SrAu2(SO4)4 in C2/m / r²SCAN / field gradient Vzz (Sr) 1.14 ×10²¹ V/m² / field gradient's asymmetry (Sr) 0.90 / quadrupole coupling size (Sr) 8.40 MHz / highest NQR line (Sr) 1.30 MHz / field gradient Vzz (S) -4.69 ×10²¹ V/m² / field gradient's asymmetry (S) 0.78
SrY4Rh5 in P4/mmm / r²SCAN / field gradient Vzz (Sr) -3.98 ×10²¹ V/m² / field gradient's asymmetry (Sr) 0.00 / quadrupole coupling size (Sr) 29.3 MHz / highest NQR line (Sr) 4.89 MHz
CrNbO4 in Pbcn / r2SCAN+U / field gradient Vzz (Cr) 1.74 ×10²¹ V/m² / field gradient's asymmetry (Cr) 0.92 / quadrupole coupling size (Cr) 6.30 MHz / highest NQR line (Cr) 3.57 MHz / field gradient Vzz (Nb) 11.6 ×10²¹ V/m² / field gradient's asymmetry (Nb) 0.31
Y5SnSe4 in I4/m / r2SCAN+rVV10 / field gradient Vzz (Sn) 2.08 ×10²¹ V/m² / field gradient's asymmetry (Sn) 0.00 / field gradient Vzz (Se) -1.39 ×10²¹ V/m² / field gradient's asymmetry (Se) 0.44
Ca3SnBr8 in R-3m / r2SCAN+rVV10 / field gradient Vzz (Ca) 0.82 ×10²¹ V/m² / field gradient's asymmetry (Ca) 0.30 / quadrupole coupling size (Ca) 0.805 MHz / highest NQR line (Ca) 0.171 MHz / field gradient Vzz (Sn) 2.44 ×10²¹ V/m² / field gradient's asymmetry (Sn) 0.00
CrIr4Ga3 in P4/mmm / r²SCAN / field gradient Vzz (Cr) -1.79 ×10²¹ V/m² / field gradient's asymmetry (Cr) 0.00 / quadrupole coupling size (Cr) 6.48 MHz / highest NQR line (Cr) 3.24 MHz
Ba2SiO2S2 in P21/m / r²SCAN / field gradient Vzz (Si) -2.56 ×10²¹ V/m² / field gradient's asymmetry (Si) 0.75 / field gradient Vzz (O) 2.97 ×10²¹ V/m² / field gradient's asymmetry (O) 0.16 / quadrupole coupling size (O) 1.84 MHz / highest NQR line (O) 0.549 MHz
Li2TlCoO4 in I-42m / r2SCAN+U / field gradient Vzz (Co) -16.6 ×10²¹ V/m² / field gradient's asymmetry (Co) 0.00 / quadrupole coupling size (Co) 169 MHz / highest NQR line (Co) 36.2 MHz / field gradient Vzz (O) 7.25 ×10²¹ V/m² / field gradient's asymmetry (O) 0.62
CaNi4In in F-43m / r²SCAN / field gradient Vzz (Ca) 0.00 ×10²¹ V/m² / field gradient Vzz (Ni) -1.70 ×10²¹ V/m² / field gradient's asymmetry (Ni) 0.00 / quadrupole coupling size (Ni) 6.67 MHz / highest NQR line (Ni) 3.34 MHz / field gradient Vzz (In) 0.00 ×10²¹ V/m²
Pb2Cu(BO3)2 in P21/c / r2SCAN+U / field gradient Vzz (Pb) -17.6 ×10²¹ V/m² / field gradient's asymmetry (Pb) 0.14 / field gradient Vzz (Cu) -6.98 ×10²¹ V/m² / field gradient's asymmetry (Cu) 0.16 / quadrupole coupling size (Cu) 37.1 MHz / highest NQR line (Cu) 18.6 MHz
ZnMoN2 in P63/mmc / r²SCAN / field gradient Vzz (Zn) -1.14 ×10²¹ V/m² / field gradient's asymmetry (Zn) 0.00 / quadrupole coupling size (Zn) 3.37 MHz / highest NQR line (Zn) 1.01 MHz / field gradient Vzz (Mo) -3.27 ×10²¹ V/m² / field gradient's asymmetry (Mo) 0.00
Ta2Mo2C3 in C2/m / r²SCAN / field gradient Vzz (Ta) 16.6 ×10²¹ V/m² / field gradient's asymmetry (Ta) 0.11 / quadrupole coupling size (Ta) 1269 MHz / highest NQR line (Ta) 272 MHz / field gradient Vzz (Mo) -3.23 ×10²¹ V/m² / field gradient's asymmetry (Mo) 0.45
ordered Rb0.5Na0.5PuI4 in P2/m / r2SCAN+U / field gradient Vzz (Rb) 2.84 ×10²¹ V/m² / field gradient's asymmetry (Rb) 0.04 / quadrupole coupling size (Rb) 9.18 MHz / highest NQR line (Rb) 4.59 MHz / field gradient Vzz (Na) 0.74 ×10²¹ V/m² / field gradient's asymmetry (Na) 0.55
La4CuSn8 in Pmm2 / r²SCAN / field gradient Vzz (Cu) 0.53 ×10²¹ V/m² / field gradient's asymmetry (Cu) 0.01 / quadrupole coupling size (Cu) 2.83 MHz / highest NQR line (Cu) 1.41 MHz
Y5Ru2In2 in Cmce / r²SCAN / field gradient Vzz (Ru) 4.32 ×10²¹ V/m² / field gradient's asymmetry (Ru) 0.39 / quadrupole coupling size (Ru) 48.0 MHz / highest NQR line (Ru) 14.0 MHz / field gradient Vzz (In) -9.63 ×10²¹ V/m² / field gradient's asymmetry (In) 0.95
CsErSiS4 in P212121 / r2SCAN+rVV10 / field gradient Vzz (Cs) 7.09 ×10²¹ V/m² / field gradient's asymmetry (Cs) 0.30 / quadrupole coupling size (Cs) 0.588 MHz / highest NQR line (Cs) 0.125 MHz / field gradient Vzz (Si) -1.11 ×10²¹ V/m² / field gradient's asymmetry (Si) 0.66
RhAs2O6 in C2/m / r²SCAN / field gradient Vzz (Rh) -12.5 ×10²¹ V/m² / field gradient's asymmetry (Rh) 0.09 / field gradient Vzz (As) 3.09 ×10²¹ V/m² / field gradient's asymmetry (As) 0.74 / quadrupole coupling size (As) 23.3 MHz / highest NQR line (As) 12.7 MHz
V7Rh6 in R-3m / r²SCAN / field gradient Vzz (Rh) 5.20 ×10²¹ V/m² / field gradient's asymmetry (Rh) 0.60
Pb4AtBr7 in P3m1 / r2SCAN+rVV10 / field gradient Vzz (At) 20.3 ×10²¹ V/m² / field gradient's asymmetry (At) 0.00
SrY2O4 in Pnma / r²SCAN / field gradient Vzz (Sr) 2.09 ×10²¹ V/m² / field gradient's asymmetry (Sr) 0.84 / quadrupole coupling size (Sr) 15.4 MHz / highest NQR line (Sr) 2.41 MHz
Ti5GaTe2 in I4/mcm / r²SCAN / field gradient Vzz (Ga) 4.25 ×10²¹ V/m² / field gradient's asymmetry (Ga) 0.00 / quadrupole coupling size (Ga) 17.6 MHz / highest NQR line (Ga) 8.78 MHz / field gradient Vzz (Te) 11.6 ×10²¹ V/m² / field gradient's asymmetry (Te) 0.79
NbNiPt6 in Fmmm / r²SCAN / field gradient Vzz (Nb) 4.96 ×10²¹ V/m² / field gradient's asymmetry (Nb) 0.07 / quadrupole coupling size (Nb) 38.4 MHz / highest NQR line (Nb) 6.40 MHz / field gradient Vzz (Ni) -4.17 ×10²¹ V/m²
Rb3CaNp2O9 in P3m1 / r2SCAN+U / field gradient Vzz (Ca) -0.35 ×10²¹ V/m² / field gradient's asymmetry (Ca) 0.00 / quadrupole coupling size (Ca) 0.341 MHz / highest NQR line (Ca) 0.073 MHz
Y3Mg3PdGe2 in P-62m / r²SCAN / field gradient Vzz (Y) -2.27 ×10²¹ V/m² / field gradient's asymmetry (Y) 0.32 / field gradient Vzz (Mg) 0.98 ×10²¹ V/m² / field gradient's asymmetry (Mg) 0.90 / quadrupole coupling size (Mg) 4.71 MHz / highest NQR line (Mg) 1.27 MHz
LaSc(PO4)2 in P-3m1 / r²SCAN / field gradient Vzz (La) -19.7 ×10²¹ V/m² / field gradient's asymmetry (La) 0.00 / quadrupole coupling size (La) 98.2 MHz / highest NQR line (La) 21.0 MHz / field gradient Vzz (Sc) -3.09 ×10²¹ V/m² / field gradient's asymmetry (Sc) 0.00
Ni2MnS6 in C2/m / r2SCAN+rVV10 / field gradient Vzz (Ni) 0.76 ×10²¹ V/m² / field gradient's asymmetry (Ni) 0.21 / quadrupole coupling size (Ni) 2.96 MHz / highest NQR line (Ni) 1.49 MHz / field gradient Vzz (Mn) -1.01 ×10²¹ V/m² / field gradient's asymmetry (Mn) 0.63
BaHfSb2 in R-3m / r2SCAN+rVV10 / field gradient Vzz (Ba) -3.20 ×10²¹ V/m² / field gradient's asymmetry (Ba) 0.00 / quadrupole coupling size (Ba) 18.3 MHz / highest NQR line (Ba) 9.14 MHz / field gradient Vzz (Hf) -4.75 ×10²¹ V/m² / field gradient's asymmetry (Hf) 0.00
spinel Li2NiMn3O8 / r2SCAN+U / field gradient Vzz (Li) 0.048 ×10²¹ V/m² / field gradient's asymmetry (Li) 0.00 / quadrupole coupling size (Li) 0.046 MHz / highest NQR line (Li) 0.023 MHz / field gradient Vzz (Ni) -1.26 ×10²¹ V/m² / field gradient's asymmetry (Ni) 0.00
Y2RuPdGa4 in Amm2 / r²SCAN / field gradient Vzz (Ru) -2.43 ×10²¹ V/m² / field gradient's asymmetry (Ru) 0.14 / quadrupole coupling size (Ru) 27.1 MHz / highest NQR line (Ru) 8.08 MHz / field gradient Vzz (Pd) 6.69 ×10²¹ V/m² / field gradient's asymmetry (Pd) 0.64
Sc2Ir5GeSi2 in P4/mbm / r²SCAN / field gradient Vzz (Sc) 3.13 ×10²¹ V/m² / field gradient's asymmetry (Sc) 0.14 / quadrupole coupling size (Sc) 16.6 MHz / highest NQR line (Sc) 3.56 MHz / field gradient Vzz (Ge) -0.64 ×10²¹ V/m² / field gradient's asymmetry (Ge) 0.00
elpasolite Cs2NaSbCl6 / r2SCAN+rVV10 / field gradient Vzz (Cs) 0.00 ×10²¹ V/m² / field gradient Vzz (Na) 0.00 ×10²¹ V/m² / field gradient Vzz (Sb) 0.00 ×10²¹ V/m² / field gradient Vzz (Cl) 9.98 ×10²¹ V/m² / field gradient's asymmetry (Cl) 0.00 / quadrupole coupling size (Cl) 19.7 MHz
La2W2N5 in P4/mmm / r²SCAN / field gradient Vzz (W) 35.4 ×10²¹ V/m² / field gradient's asymmetry (W) 0.00